Computed values

Cl6NaNiRb2 (Fm-3m) by r2SCAN+rVV10 => cell volume 985.2 Å³, number of atoms in the cell 40, volume per atom 24.63 Å³
GaK3O8P2 (C2/m) by MACE-MPA-0 (machine-learned potential) => cell volume (28 atoms) 385.0 Å³
NaLaW2O8 (I-4) by DFT (PBE) => cell volume (Z = 2) 344.8 Å³
Al2As6GaIn3 (Cm) by DFT (PBEsol) => cell volume (24 atoms) 608.8 Å³
CeK2Te4Th (P2/m) by r2SCAN+rVV10 => cell volume 294.6 Å³, number of atoms in the cell 8, volume per atom 36.82 Å³
Ba2Mo3O8 (C2/m) by r2SCAN meta-GGA => cell volume (Z = 2) 407.2 Å³, volume per atom 15.66 Å³
AuPt5 (Cmmm) by r2SCAN meta-GGA => cell volume 187.5 Å³, number of formula units Z 2
AuV (P4/nmm) by HSE06 hybrid DFT (remark: doubtful) => cell volume (Z = 2) 62.07 Å³
Al2GaTi3 (Cmmm) by DFT-LDA => cell volume 181.0 Å³, number of formula units Z 2
CoFeRe (P3m1) by HSE06 hybrid DFT (remark: doubtful) => cell volume 39.80 Å³, number of atoms in the cell 3
AlTiTaO6 (P2) by r2SCAN meta-GGA => cell volume (Z = 2) 182.9 Å³
MnO2 (I4/m) by r2SCAN meta-GGA => cell volume 267.4 Å³, number of atoms in the cell 24
AsLaPd (I41md) by MS-PBEl => cell volume (Z = 4) 270.4 Å³
SrMgZnBi2 (P3m1) by HSE06+D3 => cell volume (Z = 1) 143.2 Å³, volume per atom 28.63 Å³
CrNaTe2 (R-3m) by SevenNet-0 (machine-learned potential) => cell volume (hexagonal axes) 319.5 Å³, number of formula units Z 3
Al2C3Hf5 (R-3m) by LAK => cell volume (hexagonal axes, Z = 3) 479.6 Å³